Calculated properties

* amorphous Hf48Zr31Al21 oxynitride with 7% N: r2SCAN+rVV10 (remark: a learned potential made the glass; this method failed its lab check; its conductivities tend to be low) Allen–Feldman thermal conductivity κAF at T = 100 K 0.407 W m-1 K-1, Allen–Feldman thermal conductivity κAF at T = 150 K 0.583 W m-1 K-1, Allen–Feldman thermal conductivity κAF at T = 200 K 0.718 W m-1 K-1, Allen–Feldman thermal conductivity κAF at T = 250 K 0.817 W m-1 K-1, Allen–Feldman thermal conductivity κAF at T = 400 K 0.979 W m-1 K-1, Allen–Feldman thermal conductivity κAF at T = 500 K 1.03 W m-1 K-1
* orthorhombic Ag2 Au10 Sr1 (space group Fmmm, No. 69): r2SCAN total DOS at the Fermi energy calculated with SOC 0.23 per eV per atom
* tetragonal Cs8 I5 P1 (space group I4̄, No. 82): r2SCAN+rVV10 theoretical spin-orbit-corrected direct band-gap energy 1.09 eV
* rhombohedral Cl6 Li1 Np1 (space group R3̄, No. 148): r2SCAN+rVV10 E_above_hull 19 meV atom⁻¹, crystal binding energy relative to isolated atoms 3.72 eV/atom, density 3.77 g/cm^3, formation energy per atom including spin-orbit coupling -1.905 eV/atom